Calculated properties

PET-OMat-S (machine-learned potential) gives In2AlRh in #62 a unit cell volume of 316.4 Å³, a number of atoms in the cell of 16 and a volume per atom of 19.77 Å³.

PBE gives stumpflite (PtSb) a cell volume (4 atoms) of 85.60 Å³.

SevenNet-l3i5 (machine-learned potential) gives SnSc2CdO6 in #187 a unit cell volume of 136.1 Å³ and a number of atoms in the cell of 10.

LDA predicts that ZrSnGeSiO8 in Imm2 has a conventional cell volume (24 atoms) of 245.8 Å³.